At the PBEsol level, Zn2SnGeAs4 (I-4) shows a unit cell volume of 378.7 Å³ and a number of formula units Z of 2.
At the r²SCAN+D3(BJ)-ATM level, ordered Cs0.5Rb0.5ZnP (P-3m1) shows a unit cell volume of 160.7 Å³ and a number of atoms in the cell of 6.
At the r²SCAN+D3(BJ) level, phosphorus triiodide (R-3) (remark: doubtful) shows a unit cell volume (hexagonal axes) of 950.3 Å³ and a number of formula units Z of 6.
At the GFN1-xTB (tight binding) level, ordered Ge0.25Si0.75C (Amm2) shows a unit cell volume of 184.2 Å³, a number of atoms in the cell of 16 and a volume per atom of 11.51 Å³.
At the PET-OMAD-S+D3(BJ) (machine-learned potential) level, gallium nitride shows a unit cell volume (Z = 2) of 44.74 Å³ and a volume per atom of 11.19 Å³.
At the PBE level, Hf3NbN4 (C2/c) shows a unit cell volume (32 atoms) of 367.0 Å³.
According to HSE06, Rb2TaBr6 (Fm-3m) has a unit cell volume (Z = 4) of 1238 Å³.
According to HISS, CrPd2Ag (P4/mmm) has a unit cell volume (4 atoms) of 63.76 Å³ and a volume per atom of 15.94 Å³.
At the r²SCAN-L level, Au2PdAg (Fm-3m) shows a unit cell volume of 277.3 Å³, a number of atoms in the cell of 16 and a volume per atom of 17.33 Å³.
According to PBE, Na3Si17 (Fd-3m) has a unit cell volume of 3232 Å³ and a number of atoms in the cell of 160.
At the PBEsol level, Al4ZrTiO10 (Amm2) shows a unit cell volume (32 atoms) of 340.5 Å³.
According to SCAN, ordered LiZnAs0.75P0.25 (P-43m) has a unit cell volume (12 atoms) of 199.2 Å³.